Zr9C2N4 [P-3c1]; r2SCAN; Zr–N nearest-neighbor distance 2.28 Å; Zr–C nearest-neighbor distance 2.29 Å
Hf6FeIn2 [P-62m]; r2SCAN; Hf–Fe nearest-neighbor distance 2.58 Å; Hf–In nearest-neighbor distance 3.02 Å
Ni$_{12}$SiAs$_{3}$ [P4/mmm]; r2SCAN; shortest Ni–Ni distance 2.44 Å; Ni–Si nearest-neighbor distance 2.44 Å; Ni–As nearest-neighbor distance 2.49 Å
yttrium phosphate [P2$_{1}$/c]; r2SCAN; P–O nearest-neighbor distance 1.53 Å; Y–O nearest-neighbor distance 2.33 Å
Sc$_{5}$Ge$_{2}$Te$_{2}$ [Cmce]; r2SCAN; Sc–Ge nearest-neighbor distance 2.74 Å; Sc–Te nearest-neighbor distance 2.94 Å
La$_{6}$SiS$_{3}$Cl$_{2}$ [C2/m]; r2SCAN+rVV10; La–S nearest-neighbor distance 2.88 Å; La–Si nearest-neighbor distance 2.98 Å; La–Cl nearest-neighbor distance 3.05 Å
L10 Ni2FeGa [I4/mmm]; r2SCAN; Ni–Fe nearest-neighbor distance 2.49 Å; Ni–Ga nearest-neighbor distance 2.49 Å
PtNi$_{5}$ [C2/m]; r2SCAN; shortest Ni–Ni distance 2.50 Å; Ni–Pt nearest-neighbor distance 2.53 Å